Compound & Space group & System & Functional & Remark & Result \\
\hline
γ-Sr3WO6 & - & p-type transport & HSE06 & The holes are so heavy that they may hop rather than move in bands, which the calculation assumes & S at carrier concentration 1e+18 cm⁻³ and T = 600 K 787 uV/K; S at carrier concentration 1e+19 cm⁻³ and T = 600 K 588 uV/K; S at carrier concentration 1e+20 cm⁻³ and T = 600 K 390 uV/K; S at carrier concentration 1e+21 cm⁻³ and T = 600 K 193 uV/K \\
MgZrAu6 & C2/m & Ta substituting for Zr, 1 in 4 & r2SCAN & - & lattice constant a 9.100 Å; b lattice parameter 4.205 Å; lattice constant c 8.309 Å; average distance from the impurity site to the 12 nearest atoms 2.891 Å; atomic volume change ΔΩ/Ω0 -0.755 % \\
Cu2CdSiTe4(110) deposited on trigonal SiO2(10-11), lattice match 2 & - & - & r2SCAN+rVV10 & - & shortest film–substrate distance 1.68 Å \\
FeIrAs4 & P2/m, No. 10 & - & r2SCAN & - & stiffness coefficient c44 81.3 GPa; stiffness coefficient c55 148 GPa; stiffness coefficient c66 140 GPa; stiffness coefficient c15 -8.6 GPa; stiffness coefficient c25 -13.5 GPa; stiffness coefficient c35 14.6 GPa \\
W9Tl2Si16 & C2, No. 5 & middle dopant–dopant configuration & HSE06 & - & calculated HOMO-LUMO energy gap ΔEHL 0.000 eV \\
Pr3WO6(BO3) & P63 & at 300 K & r2SCAN & - & heat-carrier mean free path (median) 31 nm; median heat-carrier speed 2.7 km s⁻¹; median relaxation time τ of the heat carriers 9.7 ps \\
MgPd8Te2 & P-1, No. 2 & - & r2SCAN & - & average volume of magnesium atoms by Bader partitioning 6.0 Å3; average volume of palladium atoms by Bader partitioning 17.9 Å3; average volume of tellurium atoms by Bader partitioning 18.6 Å3 \\
Rb2Cd(SeO3)2 & R-3m & C on O's site, in the growth that favours it most & r2SCAN with HSE06 band edges & further charges may be stable & energy of formation for net charge 0 with the electron chemical potential at the VBM 1.89 eV \\
Sc4IrCu3 & R-3m, No. 166 & - & r2SCAN & - & volume per atom 16.9 Å³/atom \\
MgBeSi2As4 & I-42m, No. 121 & - & r2SCAN & - & modulus of rigidity 44 GPa; elastic modulus 111 GPa \\
Ca5Lu4Ge10 & Cmmm, No. 65 & - & r2SCAN & - & volume per atom 22.6 Å³/atom \\
C7H5FeNO5 & P21/c, No. 14 & - & r2SCAN+SOC & - & orbital moment μL of Fe for spins parallel to [1 0 0.52] 0.046 Bohr magnetons; orbital moment μL of Fe for b-axis magnetisation 0.037 Bohr magnetons \\
YP3O9 & P21/m & - & HSE06 & - & calculated E_gap 7.79 eV \\
NbCo & Pnma & - & r2SCAN & - & theoretical density 9.081 g/cc; ⟨dNN⟩ 2.478 Å; lattice constant a 10.17 Å; b lattice parameter 4.248 Å; lattice constant c 5.141 Å; shortest distance between cobalt and a neighbouring atom 2.432 Å \\
Pb4MgS5 & R-3m, No. 166 & - & r2SCAN & - & electronic part of the relative permittivity (εel) 11.29 \\
Al2Ga2BP5 & R3m & R3m order with 14% unlike pairs & PET-OMAD-S (machine-learned potential) & - & energy per atom referenced to the R3m-ordered phase with 43% unlike pairs 1.033 meV atom⁻¹ \\